Computed values

Y5RuZn4 (space group #123)
functional: r²SCAN
Y 4d orbital occupancy per atom: 2.4
E_F-referenced center of mass of the occupied Y 4d partial DOS: -1.76 eV
Ru 4d orbital occupancy per atom: 7.5
E_F-referenced center of mass of the occupied Ru 4d partial DOS: -1.70 eV
Zn 3d orbital occupancy per atom: 9.9
E_F-referenced center of mass of the occupied Zn 3d partial DOS: -7.20 eV

SrBi2Nb2O9 (space group Cmc21)
functional: r²SCAN
O 2p orbital occupancy per atom: 4.9
VBM-referenced center of mass of the occupied O 2p partial DOS: -2.22 eV

Pb2TcBr8 (space group #12)
functional: r²SCAN+rVV10
Pb 6s orbital occupancy per atom: 2.0
VBM-referenced center of mass of the occupied Pb 6s partial DOS: -6.61 eV
Pb 6p orbital occupancy per atom: 1.4
Tc 4d orbital occupancy per atom: 5.3
VBM-referenced center of mass of the occupied Tc 4d partial DOS: -2.87 eV
Br 4p orbital occupancy per atom: 5.3

Sc3Ni11Si4 (space group P63/mmc)
functional: r²SCAN
Sc 3d orbital occupancy per atom: 2.0
E_F-referenced center of mass of the occupied Sc 3d partial DOS: -2.48 eV
Ni 3d orbital occupancy per atom: 8.9
E_F-referenced center of mass of the occupied Ni 3d partial DOS: -2.14 eV
Si 3p orbital occupancy per atom: 3.2
E_F-referenced center of mass of the occupied Si 3p partial DOS: -4.20 eV

CaCuGe2 (space group #63)
functional: r²SCAN
Cu 3d orbital occupancy per atom: 9.7
E_F-referenced center of mass of the occupied Cu 3d partial DOS: -3.65 eV
Ge 4s orbital occupancy per atom: 1.5
E_F-referenced center of mass of the occupied Ge 4s partial DOS: -8.75 eV
Ge 4p orbital occupancy per atom: 3.3
E_F-referenced center of mass of the occupied Ge 4p partial DOS: -3.17 eV

C28H12F4N4O2S2 (space group #2)
functional: r²SCAN+rVV10
N 2p orbital occupancy per atom: 3.5
VBM-referenced center of mass of the occupied N 2p partial DOS: -3.87 eV
S 3p orbital occupancy per atom: 3.8
VBM-referenced center of mass of the occupied S 3p partial DOS: -3.88 eV
F 2p orbital occupancy per atom: 5.0
VBM-referenced center of mass of the occupied F 2p partial DOS: -7.08 eV

Au4ZnIn (space group P21/m)
functional: r²SCAN
Au 5d orbital occupancy per atom: 9.7
E_F-referenced center of mass of the occupied Au 5d partial DOS: -4.72 eV
Zn 3d orbital occupancy per atom: 10
E_F-referenced center of mass of the occupied Zn 3d partial DOS: -7.74 eV
In 5s orbital occupancy per atom: 1.4
E_F-referenced center of mass of the occupied In 5s partial DOS: -5.95 eV

La2IrPd3Ge4 (space group #115)
functional: r²SCAN
La 5d orbital occupancy per atom: 2.1
E_F-referenced center of mass of the occupied La 5d partial DOS: -2.67 eV
La 4f orbital occupancy per atom: 0.2
E_F-referenced center of mass of the occupied La 4f partial DOS: -2.06 eV
Ir 5d orbital occupancy per atom: 8.0
E_F-referenced center of mass of the occupied Ir 5d partial DOS: -2.93 eV

Dy2O3 (space group P-3m1)
functional: r²SCAN
Dy 5d orbital occupancy per atom: 1.2
VBM-referenced center of mass of the occupied Dy 5d partial DOS: -2.41 eV
O 2p orbital occupancy per atom: 4.9
VBM-referenced center of mass of the occupied O 2p partial DOS: -1.73 eV

BaAg2GeSeS3 (space group #1)
functional: r²SCAN+rVV10
Ge 4p orbital occupancy per atom: 2.2
Se 4p orbital occupancy per atom: 4.8
VBM-referenced center of mass of the occupied Se 4p partial DOS: -3.39 eV
S 3p orbital occupancy per atom: 4.9
VBM-referenced center of mass of the occupied S 3p partial DOS: -3.73 eV

Bi3V16O32 (space group P1)
functional: r²SCAN+U
Bi 6s orbital occupancy per atom: 1.8
VBM-referenced center of mass of the occupied Bi 6s partial DOS: -10.58 eV
Bi 6p orbital occupancy per atom: 1.7
VBM-referenced center of mass of the occupied Bi 6p partial DOS: -4.06 eV
V 3d orbital occupancy per atom: 3.0
VBM-referenced center of mass of the occupied V 3d partial DOS: -3.35 eV

LaCuZnSi2 (space group I-4m2)
functional: r²SCAN
La 5d orbital occupancy per atom: 2.4
E_F-referenced center of mass of the occupied La 5d partial DOS: -3.32 eV
La 4f orbital occupancy per atom: 0.2
E_F-referenced center of mass of the occupied La 4f partial DOS: -2.05 eV
Cu 3d orbital occupancy per atom: 9.7
E_F-referenced center of mass of the occupied Cu 3d partial DOS: -3.86 eV

YMn2Pd9 (space group #123)
functional: r²SCAN
Y 4d orbital occupancy per atom: 2.0
E_F-referenced center of mass of the occupied Y 4d partial DOS: -2.88 eV
Mn 3d orbital occupancy per atom: 5.4
E_F-referenced center of mass of the occupied Mn 3d partial DOS: -2.95 eV
Pd 4d orbital occupancy per atom: 9.4
E_F-referenced center of mass of the occupied Pd 4d partial DOS: -2.63 eV

C7H4AgNO5 (space group #14)
functional: r²SCAN+rVV10
N 2p orbital occupancy per atom: 1.8
VBM-referenced center of mass of the occupied N 2p partial DOS: -7.75 eV
H 1s orbital occupancy per atom: 0.6
VBM-referenced center of mass of the occupied H 1s partial DOS: -6.23 eV

ScPdZn3 (space group #221)
functional: r²SCAN
Sc 3d orbital occupancy per atom: 2.2
E_F-referenced center of mass of the occupied Sc 3d partial DOS: -1.68 eV
Pd 4d orbital occupancy per atom: 9.5
E_F-referenced center of mass of the occupied Pd 4d partial DOS: -3.42 eV
Zn 3d orbital occupancy per atom: 10
E_F-referenced center of mass of the occupied Zn 3d partial DOS: -7.23 eV

Sc2NbN3 (space group #62)
functional: r²SCAN
Sc 3d orbital occupancy per atom: 1.5
E_F-referenced center of mass of the occupied Sc 3d partial DOS: -4.24 eV
Nb 4d orbital occupancy per atom: 3.3
E_F-referenced center of mass of the occupied Nb 4d partial DOS: -4.22 eV
N 2p orbital occupancy per atom: 4.2
E_F-referenced center of mass of the occupied N 2p partial DOS: -4.81 eV

Ba8IrPdAu2 (space group #10)
functional: r²SCAN
Ba 5p orbital occupancy per atom: 6.0
E_F-referenced center of mass of the occupied Ba 5p partial DOS: -14.31 eV
Ir 5d orbital occupancy per atom: 8.9
E_F-referenced center of mass of the occupied Ir 5d partial DOS: -1.90 eV
Pd 4d orbital occupancy per atom: 9.7
E_F-referenced center of mass of the occupied Pd 4d partial DOS: -2.86 eV

C6H8N2O4 (space group #14)
functional: r²SCAN+rVV10
C 2p orbital occupancy per atom: 2.5
VBM-referenced center of mass of the occupied C 2p partial DOS: -5.16 eV
H 1s orbital occupancy per atom: 0.7
VBM-referenced center of mass of the occupied H 1s partial DOS: -5.94 eV
O 2p orbital occupancy per atom: 4.7
VBM-referenced center of mass of the occupied O 2p partial DOS: -3.19 eV

RbMgMoCl6 (space group #149)
functional: r²SCAN+U+rVV10
Rb 4p orbital occupancy per atom: 6.0
VBM-referenced center of mass of the occupied Rb 4p partial DOS: -9.15 eV
Mo 4d orbital occupancy per atom: 4.5
VBM-referenced center of mass of the occupied Mo 4d partial DOS: -2.46 eV
Cl 3p orbital occupancy per atom: 5.6
VBM-referenced center of mass of the occupied Cl 3p partial DOS: -2.22 eV

chalcanthite (CuSO4·5H2O)
functional: r²SCAN+U+rVV10
Cu 3d orbital occupancy per atom: 9.1
VBM-referenced center of mass of the occupied Cu 3d partial DOS: -3.06 eV
H 1s orbital occupancy per atom: 0.4
VBM-referenced center of mass of the occupied H 1s partial DOS: -7.25 eV
S 3p orbital occupancy per atom: 1.2
VBM-referenced center of mass of the occupied S 3p partial DOS: -6.09 eV

Ba2In5Ga3 (space group P-4m2)
functional: r²SCAN
Ba 5p orbital occupancy per atom: 5.9
E_F-referenced center of mass of the occupied Ba 5p partial DOS: -14.18 eV
In 5s orbital occupancy per atom: 1.1
E_F-referenced center of mass of the occupied In 5s partial DOS: -5.79 eV
In 5p orbital occupancy per atom: 2.2
E_F-referenced center of mass of the occupied In 5p partial DOS: -3.12 eV

Sc2NbRu3 (space group #65)
functional: r²SCAN
Sc 3d orbital occupancy per atom: 1.8
E_F-referenced center of mass of the occupied Sc 3d partial DOS: -2.08 eV
Nb 4d orbital occupancy per atom: 4.0
E_F-referenced center of mass of the occupied Nb 4d partial DOS: -2.95 eV
Ru 4d orbital occupancy per atom: 7.4
E_F-referenced center of mass of the occupied Ru 4d partial DOS: -2.28 eV

Ni5SnSi (space group #123)
functional: r²SCAN
Si 3p orbital occupancy per atom: 3.2
E_F-referenced center of mass of the occupied Si 3p partial DOS: -4.27 eV

C16H22N8NiO10 (space group #2)
functional: r²SCAN+rVV10
N 2p orbital occupancy per atom: 2.8
VBM-referenced center of mass of the occupied N 2p partial DOS: -4.70 eV
H 1s orbital occupancy per atom: 0.5
VBM-referenced center of mass of the occupied H 1s partial DOS: -6.74 eV

MgZr2Pt9 (space group #123)
functional: r²SCAN
Zr 4d orbital occupancy per atom: 2.9
E_F-referenced center of mass of the occupied Zr 4d partial DOS: -3.67 eV
Pt 5d orbital occupancy per atom: 9.0
E_F-referenced center of mass of the occupied Pt 5d partial DOS: -3.46 eV

SrCa2Al2Ge2 (space group #71)
functional: r²SCAN
Al 3p orbital occupancy per atom: 2.6
E_F-referenced center of mass of the occupied Al 3p partial DOS: -2.61 eV
Ge 4s orbital occupancy per atom: 1.5
E_F-referenced center of mass of the occupied Ge 4s partial DOS: -8.49 eV
Ge 4p orbital occupancy per atom: 3.8
E_F-referenced center of mass of the occupied Ge 4p partial DOS: -2.15 eV

LaCrWO6 (space group #163)
functional: r²SCAN+U
La 5d orbital occupancy per atom: 1.0
VBM-referenced center of mass of the occupied La 5d partial DOS: -3.93 eV
La 4f orbital occupancy per atom: 0.2
VBM-referenced center of mass of the occupied La 4f partial DOS: -2.78 eV
Cr 3d orbital occupancy per atom: 4.1
VBM-referenced center of mass of the occupied Cr 3d partial DOS: -2.06 eV

NdRh4B4 (space group #137)
functional: r²SCAN
Nd 5d orbital occupancy per atom: 2.1
E_F-referenced center of mass of the occupied Nd 5d partial DOS: -3.54 eV
Rh 4d orbital occupancy per atom: 8.1
E_F-referenced center of mass of the occupied Rh 4d partial DOS: -3.46 eV
B 2p orbital occupancy per atom: 2.4
E_F-referenced center of mass of the occupied B 2p partial DOS: -4.56 eV

Fe17InO24 (space group #44)
functional: r²SCAN+U
O 2p orbital occupancy per atom: 5.2
VBM-referenced center of mass of the occupied O 2p partial DOS: -4.55 eV

Ni4Ir3Zn (space group #12)
functional: r²SCAN
Ni 3d orbital occupancy per atom: 8.8
E_F-referenced center of mass of the occupied Ni 3d partial DOS: -2.15 eV
Ir 5d orbital occupancy per atom: 8.0
E_F-referenced center of mass of the occupied Ir 5d partial DOS: -3.52 eV
Zn 3d orbital occupancy per atom: 10
E_F-referenced center of mass of the occupied Zn 3d partial DOS: -7.52 eV

CsLaSiSe4 (space group P21)
functional: r²SCAN+rVV10
Cs 5p orbital occupancy per atom: 6.0
VBM-referenced center of mass of the occupied Cs 5p partial DOS: -7.72 eV
La 5d orbital occupancy per atom: 1.7
La 4f orbital occupancy per atom: 0.2
VBM-referenced center of mass of the occupied La 4f partial DOS: -0.99 eV
Si 3p orbital occupancy per atom: 2.3

BaSn4 (space group #63)
functional: r²SCAN
Ba 5p orbital occupancy per atom: 6.0
E_F-referenced center of mass of the occupied Ba 5p partial DOS: -13.69 eV
Sn 5s orbital occupancy per atom: 1.6
E_F-referenced center of mass of the occupied Sn 5s partial DOS: -6.84 eV
Sn 5p orbital occupancy per atom: 2.7
E_F-referenced center of mass of the occupied Sn 5p partial DOS: -2.57 eV